DFT results

Formula, Space group, Functional, Remark, Result, experiment
La6N2H4As5, "C2/m, #12", r²SCAN+D4, -, density 5.49 g/cm³; energy above competing phases 77 meV/atom; states at Fermi level 0.16 per eV per atom, -
Ag4CdZn7In4Te16, I-4, HSEsol, -, density 5.93 g/cm³, -
amorphous tantalum hafnium lanthanum aluminum oxide (Ta0.33Hf0.31La0.3Al0.06O1.985), -, r²SCAN+rVV10, a learned potential made the glass, density 7.688 g/cm³; Young's modulus 104 GPa; mean coordination of the cations 6.35; mean bond length 2.192 Å; formation energy -3.50 eV/atom, -
GdTaSi, P4/nmm, r2SCAN meta-GGA, -, density 9.64 g/cm³; energy above competing phases -21 meV/atom; cohesive energy 6.19 eV/atom; states at Fermi level 0.25 per eV per atom, -
"amorphous Se-Ge (46 at.% Ge, balance Se)", -, r²SCAN+rVV10, a learned potential made the glass, density 4.666 g/cm³; Young's modulus 26.624 GPa; mean coordination 2.887; mean bond length 2.462 Å; formation energy -0.146 eV/atom, -
ellisite (Tl3AsS3), -, r2SCAN meta-GGA, -, density 6.733 g/cm³; mean distance to the nearest neighbour 2.596 Å; lattice constant a 9.705 Å; lattice constant c 7.113 Å; mean distance from S to its nearest neighbour 2.259 Å, "density = 7.1 g/cm³ (ellisite, synthetic), a = 9.57, c = 6.99 Å (ellisite, synthetic)"
BaTe, Cmcm, r2SCAN meta-GGA, -, density 5.35 g/cm³; energy above competing phases 118 meV/atom; cohesive energy 4.16 eV/atom, BaTe (Fm-3m): cohesive energy = 707 kJ/mol (heats of formation); BaTe (phase not stated): density = 5.13 g/cm³ (cubic)
Sc2ZrNb2Sn2H8, P4/mmm, r2SCAN meta-GGA, -, density 5.77 g/cm³; energy above competing phases 55 meV/atom; cohesive energy 3.91 eV/atom; states at Fermi level 0.27 per eV per atom, -
NbRuLi2O6, "R3, #146", r2SCAN meta-GGA, -, density 4.96 g/cm³; energy above competing phases 29 meV/atom; cohesive energy 5.40 eV/atom, -
Rh2Mn2S5, "Pca21, #29", r²SCAN+rVV10, -, density 4.98 g/cm³; energy above competing phases 30 meV/atom; cohesive energy 4.59 eV/atom, -
amorphous Si45Ba30B18La7 oxide, -, r²SCAN+rVV10, a learned potential made the glass, density 3.845 g/cm³; Young's modulus 52.857 GPa; mean coordination of the cations 5.176; mean bond length 2.220 Å; formation energy -3.108 eV/atom, -
Co8Hf3Mg, "P3m1, #156", r2SCAN meta-GGA, -, density 10.58 g/cm³; energy above competing phases 26 meV/atom; cohesive energy 5.09 eV/atom; states at Fermi level 1.02 per eV per atom, -